Formula, Space group, Functional, Remark, Result
Mn2BaAs2O, P4/mmm, GGA-PBEsol, other calculations of this phase find no net moment, magnetic moment 6.39 μB per formula unit
KCu3O4, Cmmm, r2SCAN+U+rVV10, -, total magnetic moment 0.00 μB per formula unit
Zr5MnFe4, P4/mmm, r²SCAN, -, net magnetic moment 0.00 μB/formula unit
InZnNi3S2, R-3m, r²SCAN, -, total spin moment 0.00 μB per formula unit
V2Co2BaO8, I41/acd, r2SCAN+U, -, total spin moment 0.00 μB per formula unit
RuCaO3, I4/mcm, WC, -, magnetic moment per formula unit 0.37 μB
Na6Co(SO4)4·4H2O, P-1, r2SCAN+U, -, total spin moment per formula unit 3.00 μB
MnFe3Si4, R3, r²SCAN, -, net moment per formula unit 5.15 μB
WNb2Ti4Sb, I4/mmm, r²SCAN, -, net magnetisation per formula unit 0.00 Bohr magnetons
full-Heusler AlFeCo2, -, DFT-LDA, -, net moment per formula unit 4.82 μB
MnBeLi3N4, I-4, GGA-PBE, -, magnetic moment 0.00 μB/formula unit
La2Si2O7, P-1, r²SCAN, -, magnetic moment 0.00 μB per formula unit